DFT results

[HSE06] MgNb2O6 (magnesium niobate) (space group No. 136), (110) surface, terminated by 2 O over O, from the bulk band edges: surface ionization energy = 8.34 eV
[r2SCAN] Sn4Pt (space group No. 68): ΔEf = -0.22 eV per atom
[r2SCAN] Ru3FeLa4As4O4 (space group No. 115), 99Ru Mössbauer spectrum: mean isomer shift δ with respect to metallic ruthenium = -0.48 mm/s
[HSE06 + SOC] InZn3CuS5 (space group No. 1), electrons: absolute Seebeck coefficient S(T = 900 K) at doping level N = 1e+18 cm⁻³ = -438 uV/K, absolute Seebeck coefficient S(T = 900 K) at doping level N = 1e+19 cm⁻³ = -246 uV/K, absolute Seebeck coefficient S(T = 900 K) at doping level N = 1e+20 cm⁻³ = -92 uV/K
[vdW-DF3-opt2] Cu3Ge (copper germanide) (space group No. 221): N(E) within ~0.2 eV of EF = 0.325 states/eV per atom, mean Fermi speed = 9.701 10⁵ m/s
[r2SCAN] Zn12Ca (space group No. 139): total magnetic moment per atom = 0.00 Bohr magnetons per atom
[r²SCAN+rVV10] tetragonal zinc fluoride (100) on a tetragonal tellurium dioxide (101) substrate: W_sep = 0.50 J/m^2, shortest film–substrate distance = 2.00 angstrom, interfacial dipole energy = 1.06 eV
[r2SCAN] AlBa3O4 (space group No. 62): RMS atomic displacement (Ba, a axis, 298 K) = 0.093 angstrom, b-axis RMS displacement of Ba at 298 K = 0.090 angstrom, r.m.s. amplitude of thermal vibration of Ba along the c-axis at T = 298 K = 0.100 angstrom, RMS atomic displacement (Al, a axis, 298 K) = 0.078 angstrom, b-axis RMS displacement of Al at 298 K = 0.074 angstrom, r.m.s. amplitude of thermal vibration of Al along the c-axis at T = 298 K = 0.080 angstrom
[r²SCAN+D3(BJ)-ATM] ordered In0.25Al0.75Sb (space group No. 25): calculated Eg = 1.27 eV
[r2SCAN] Al6Pt3La (space group No. 11): EFG tensor eigenvalue Vzz for La = 5.00 ×10²¹ V/m², EFG asymmetry parameter η at the La site = 0.53, magnitude of the La quadrupole coupling constant = 24.9 MHz, position of the highest-frequency peak in the lanthanum NQR spectrum = 5.18 MHz
[r²SCAN + SOC] Bi2(CO3)3 (space group I213), holes: absolute Seebeck coefficient S(T = 600 K) at doping level N = 1e+18 cm⁻³ = 738 uV/K, absolute Seebeck coefficient S(T = 600 K) at doping level N = 1e+19 cm⁻³ = 540 uV/K, absolute Seebeck coefficient S(T = 600 K) at doping level N = 1e+20 cm⁻³ = 344 uV/K, absolute Seebeck coefficient S(T = 600 K) at doping level N = 1e+21 cm⁻³ = 155 uV/K
[HSE06] Ta2ZrC (space group No. 65): ΔEf = -0.54 eV per atom
[r²SCAN+rVV10] NpK2Br6 (space group No. 162): average partial charge on potassium by Bader partitioning = 0.85 e, average partial charge on neptunium by Bader partitioning = 2.15 e, average partial charge on bromine by Bader partitioning = -0.64 e
[r2SCAN] MnInScSe3 (space group No. 63), Hg-on-In substitution (Hg_In), 1 of 6 replaced (remark: not the ground state): substitution energy = 0.35 eV
[r²SCAN+rVV10] Ibam SiS2(010) on Cmc21 BaZnF4(010): W_sep = 0.205 J/m^2, shortest film–substrate distance = 2.97 angstrom, interfacial dipole energy = -0.151 eV
[r²SCAN with HSE06 band edges] Dy(IO3)3 (dysprosium iodate) (space group No. 14), Ca-on-Dy substitution (Ca_Dy): zero-phonon line for electron capture in charge state 0 = 3.65 eV, lattice reorganization energy λ (e⁻ capture, initial q = 0) = 1.56 eV, average phonon energy ⟨ħω⟩ for electron trapping at a defect of charge 0 = 46 meV, Huang–Rhys factor (lower bound) for electron capture in the 0 charge state = 34.0, classical electron capture barrier for charge state 0 = 0.70 eV, free-to-bound emission peak (radiative electron capture, initial q = 0) = 2.09 eV
[r²SCAN shifted to the HSE06 gap] K2GeO2 (space group No. 2): calculated absorption onset energy minus bandgap = 0.62 eV, threshold energy for direct absorption of 10 per micrometer = 3.63 eV, direct absorption coefficient at 589 nm = 0.00 per μm, ideal solar cell efficiency for a 0.5 μm thick absorber with direct absorption only = 2.6 %
[r2SCAN] Heusler InPd2Mg: ε2^inter(0.5 eV) = 8.8, ε2^inter(0.75 eV) = 2.9, ε2^inter(1 eV) = 1.5, ε2^inter(1.25 eV) = 1.0, ε2^inter(1.5 eV) = 0.92, ε2^inter(2 eV) = 2.9
[HSE06] CuBa2AsO (space group No. 11): calculated Eg = 1.20 eV
[r2SCAN] HfMn4Al (space group F-43m): C11 = 166 GPa, C12 = 42.1 GPa, C44 = 84.6 GPa
[PBEsol] LaAgF4 (space group P4/mmm): Hill shear modulus = 21.71 GPa, Young's modulus (Voigt–Reuss–Hill average) = 59.42 GPa, C11 = 140.9 GPa, C12 = 65.09 GPa, C13 = 47.65 GPa
[r²SCAN with HSE06 band edges] Zn3O(SO4)2 (zinc oxysulfate) (space group No. 11), missing O atom (V_O), 2e site at (0.98, 0.25, 0.51), most favorable growth conditions for the defect (remark: further charges may be stable): formation energy at the VBM for charge state +2 = -2.64 eV, formation energy at the VBM for charge state +1 = -0.61 eV, formation energy at the VBM for charge state 0 = 0.97 eV
[r²SCAN+rVV10] Mn2Te2Se (space group No. 194): D_calc = 6.22 g/cm^3, ΔE vs. competing phases = 75 meV atom⁻¹, E_coh = 3.47 eV per atom, density of states at the Fermi level = 0.35 per eV per atom
[r2SCAN] CuRhZr (space group No. 63) (remark: metallic, and in good metals electrons carry most of the heat): K/G = 3.15, compressional wave velocity = 5.19 km/s, vt = 2.45 km/s, Debye velocity = 2.76 km/s, Debye temperature (ΘD) = 325 K, κ_min = 0.88 W/(m·K)